orthorhombic Si₁₀C₉ (C222), carriers: holes by HSE06 hybrid DFT (remark: or more) → HSE06 hole effective mass along the heaviest direction 50 mₑ